Computed values

r²SCAN gives Ca3Al2Ge3O12 (Ia-3d) a VB1–VB2 splitting of 0.00 eV.

r2SCAN+rVV10 predicts that ZnGe2Cl6 (C2/c) has a VB1–VB2 splitting of 0.04 eV.